DFT results

Formula	Space group	Theory	Number of interstitial electrons per formula unit
Au₃Ba₅	I4/mcm	r²SCAN	0.06